Calculations on Pd3Pb [Pm-3m] with vdW-DF3-opt2 yield a unit cell volume (4 atoms) of 67.64 Å³. With r²SCAN, we obtain for HfZrTiNb [P4mm] a unit cell volume (4 atoms) of 81.28 Å³. With r²SCAN, we obtain for Ir5Pd [P-3m1] a unit cell volume (6 atoms) of 86.26 Å³. With r2SCAN+rVV10, we obtain for YMoSbO7 [P-3] a unit cell volume of 301.2 Å³ and a number of formula units Z of 2. With r²SCAN, we obtain for Rb2LiVO4 [Cmc2_1] a unit cell volume (32 atoms) of 539.2 Å³. Calculations on SbGa2AlP4 [P-4m2] with GFN1-xTB (tight binding) yield a unit cell volume of 186.8 Å³, a number of formula units Z of 1 and a volume per atom of 23.35 Å³. With GGA-PBEsol, we obtain for Cd3Mg3S5Se [Cm] a unit cell volume (24 atoms) of 581.5 Å³. Calculations on Bi [P6/mmm] with r2SCAN+rVV10 yield a unit cell volume of 32.54 Å³ and a number of atoms in the cell of 1. Calculations on Ta4BP [I422] with r²SCAN yield a unit cell volume (Z = 2) of 174.1 Å³. With r2SCAN+rVV10, we obtain for Li3AgU2Te6 [C2/m] a unit cell volume of 671.8 Å³ and a number of atoms in the cell of 24. Calculations on PdHf4Zr3O16 [P1] with r²SCAN yield a unit cell volume of 278.2 Å³ and a number of formula units Z of 1. With PBE+U, we obtain for Cd4Co6MoO16 [Fmm2] a unit cell volume (108 atoms) of 1767 Å³ and a volume per atom of 16.36 Å³. Calculations on Ba2NI [R-3m] with GGA-PBE yield a unit cell volume (hexagonal axes) of 391.8 Å³ and a number of atoms in the cell of 12. With PBEsol+SOC, we obtain for W2PtAl3 [R-3m] a unit cell volume (hexagonal axes) of 260.7 Å³ and a number of atoms in the cell of 18. With r²SCAN, we obtain for Gd6CoSi3 [Immm] a unit cell volume (40 atoms) of 968.0 Å³. Calculations on CoRuNi [P3m1] with vdW-DF-cx yield a unit cell volume of 35.09 Å³ and a number of atoms in the cell of 3.